Calculated properties

Compound & Space group & Method & Binding energy per atom relative to free atoms (SOC included) [eV atom⁻¹] \\
\hline
rhombohedral Pt$_{2}$Rb$_{3}$O$_{6}$ & R$\bar{3}$ & r²SCAN & 3.85 \\
monoclinic HfLi$_{4}$S$_{4}$ & C2/m & r²SCAN & 4.29 \\
Be3WN4 & Pmn21 & r²SCAN & 5.74 \\
Zn2PtO4 & Imma & r²SCAN & 4.01 \\